First-principles data

KCuZrS₃ (Cmcm, #63), aluminum substitutional on zirconium
functional: r2SCAN with HSE06 band edges
ε(0/1-) − E_v: 0.01 eV
E_c − ε(0/1-): 1.48 eV

beta-Si3N4 (P63/m), Mg on Si's site next to Mg on Si's site
functional: hybrid DFT (HSE06)
remark: the host may rearrange around Mg_Si–Mg_Si(+1); a lower state of Mg_Si–Mg_Si(+1) may be missing; the host may rearrange around Mg_Si–Mg_Si(0)
ε(1+/0) − E_v: 0.06 eV
E_c − ε(1+/0): 5.71 eV

Sr₃SnAs₄ (Pnma, #62), tellurium substitutional on arsenic, site 4c at 0.02 0.25 0.39
functional: r2SCAN+rVV10 with HSE06 band edges
remark: further charges may be stable
ε(1+/0) − E_v: 0.99 eV
E_c − ε(1+/0): 0.15 eV

hexagonal GaN, iron substitutional on gallium complexed with a native nitrogen interstitial
functional: hybrid DFT (HSE06)
ε(2+/1+) − E_v: 0.28 eV
E_c − ε(2+/1+): 2.92 eV
ε(1+/0) − E_v: 1.58 eV
E_c − ε(1+/0): 1.61 eV
ε(0/1-) − E_v: 2.60 eV
E_c − ε(0/1-): 0.60 eV

A-type La₂O₃, yttrium substitutional on lanthanum complexed with a lanthanum vacancy
functional: hybrid DFT (HSE06)
remark: the host may rearrange around Y_La–v_La(-1)
ε(1-/3-) − E_v: 1.72 eV
E_c − ε(1-/3-): 3.59 eV

Cu₂CdSiS₄ (Pmn2₁, #31), interstitial hydrogen
functional: r2SCAN with HSE06 band edges
ε(1+/1-) − E_v: 1.23 eV
E_c − ε(1+/1-): 1.11 eV

wurtzite GaAs (P63mc), interstitial As
functional: r2SCAN with HSE06 band edges
ε(1+/0) − E_v: 0.37 eV
E_c − ε(1+/0): 0.97 eV
ε(0/1-) − E_v: 0.89 eV
E_c − ε(0/1-): 0.45 eV

C₁₈H₁₈Br₂N₂ (P2₁/c, #14), sulfur substitutional on nitrogen
functional: hybrid DFT (HSE06)
ε(1+/0) − E_v: 1.41 eV
E_c − ε(1+/0): 2.74 eV
ε(0/1-) − E_v: 4.11 eV
E_c − ε(0/1-): 0.05 eV